Formula, Space group, System, Method, Remark, Result
SrTiSiO5, C2/c, holes, HSE06+SOC, -, highest power factor normalised by the relaxation time at room temperature 18 ×10¹⁰ W/(m K² s); highest power factor normalised by the relaxation time at 600 K 31 ×10¹⁰ W/(m K² s); highest power factor normalised by the relaxation time at 900 K 34 ×10¹⁰ W/(m K² s)
RhTaO4, I41md, electrons, r2SCAN+SOC, "The undoped crystal's own electrons and holes change the coefficient by 10 μV/K or more up to 10¹⁸ per cm³ at 900 K, and the second set's often at heavier doping and lower temperature too. Those values hang on the gap, and on giving electrons and holes the same relaxation time. r2SCAN usually makes a gap too narrow. HSE06 gives these bands a gap of 2.72 eV", highest power factor normalised by the relaxation time at room temperature 12 ×10¹⁰ W/(m K² s); highest power factor normalised by the relaxation time at 600 K 22 ×10¹⁰ W/(m K² s); highest power factor normalised by the relaxation time at 900 K 27 ×10¹⁰ W/(m K² s)
C14H24Ag2F4O4S4, P-1, holes in the valence band, r2SCAN+SOC, -, highest power factor normalised by the relaxation time at room temperature 5.3 ×10¹⁰ W/(m K² s); highest power factor normalised by the relaxation time at 600 K 6.6 ×10¹⁰ W/(m K² s); highest power factor normalised by the relaxation time at 900 K 6.8 ×10¹⁰ W/(m K² s)
Zr3Ni2Pd2Sb4, Pm, holes in the valence band, r2SCAN+SOC, "The undoped crystal's own electrons and holes change the coefficient by 10 μV/K or more up to 10²¹ per cm³ at 300 K, up to 10²¹ at 600 K and up to 10²¹ at 900 K, and the second set's often at heavier doping and lower temperature too. Those values, of which some even have their sign reversed, hang on the overlap, and on giving electrons and holes the same relaxation time. HSE06 gives these bands no gap", highest power factor normalised by the relaxation time at room temperature 0.0045 ×10¹⁰ W/(m K² s)
hexagonal elpasolite Cs2NaAlF6, R-3m, electrons, HSE06+SOC, -, highest power factor normalised by the relaxation time at room temperature 2.8 ×10¹⁰ W/(m K² s); highest power factor normalised by the relaxation time at 600 K 7.8 ×10¹⁰ W/(m K² s); highest power factor normalised by the relaxation time at 900 K 14 ×10¹⁰ W/(m K² s)
PbCl2-type ThS2, Pnma, holes, HSE06+SOC, -, maximum power factor per unit relaxation time (PF/τ) for Seebeck magnitudes ≥ 100 μV/K at room temperature 9.7 ×10¹⁰ W/(m K² s)
ordered Mg0.2Cd0.8S, I-4, conduction-band electrons, r2SCAN+SOC, -, highest power factor normalised by the relaxation time at room temperature 1.8 ×10¹⁰ W/(m K² s); highest power factor normalised by the relaxation time at 600 K 4.9 ×10¹⁰ W/(m K² s); highest power factor normalised by the relaxation time at 900 K 8.8 ×10¹⁰ W/(m K² s)
barium hexafluoroantimonate, P-1, conduction-band electrons, HSE06+SOC, -, highest power factor normalised by the relaxation time at room temperature 3.5 ×10¹⁰ W/(m K² s); highest power factor normalised by the relaxation time at 600 K 9.5 ×10¹⁰ W/(m K² s); highest power factor normalised by the relaxation time at 900 K 16 ×10¹⁰ W/(m K² s)
Zn2SnGeN4, I-4, conduction-band electrons, r2SCAN+SOC, -, highest power factor normalised by the relaxation time at room temperature 1.4 ×10¹⁰ W/(m K² s); highest power factor normalised by the relaxation time at 600 K 3.9 ×10¹⁰ W/(m K² s); highest power factor normalised by the relaxation time at 900 K 7.0 ×10¹⁰ W/(m K² s)
vysotskite (palladium(II) sulfide), -, conduction-band electrons, r2SCAN+SOC, "The undoped crystal's own electrons and holes change the coefficient by 10 μV/K or more up to 10¹⁸ per cm³ at 300 K, up to 10¹⁹ at 600 K and up to 10²⁰ at 900 K, and the second set's often at heavier doping and lower temperature too. Those values hang on the gap, and on giving electrons and holes the same relaxation time. r2SCAN usually makes a gap too narrow. HSE06 gives these bands a gap of 0.87 eV", maximum power factor per unit relaxation time (PF/τ) for Seebeck magnitudes ≥ 100 μV/K at 600 K 6.8 ×10¹⁰ W/(m K² s); maximum power factor per unit relaxation time (PF/τ) for Seebeck magnitudes ≥ 100 μV/K at 900 K 14 ×10¹⁰ W/(m K² s)
Ba3Y2O6, I4/mmm, holes, HSE06+SOC, -, maximum power factor per unit relaxation time (PF/τ) for Seebeck magnitudes ≥ 100 μV/K at room temperature 5.5 ×10¹⁰ W/(m K² s)
K(HF)(H2PO4), P21/c, electrons, r2SCAN+SOC, -, highest power factor normalised by the relaxation time at room temperature 2.9 ×10¹⁰ W/(m K² s); highest power factor normalised by the relaxation time at 600 K 8.7 ×10¹⁰ W/(m K² s); highest power factor normalised by the relaxation time at 900 K 15 ×10¹⁰ W/(m K² s)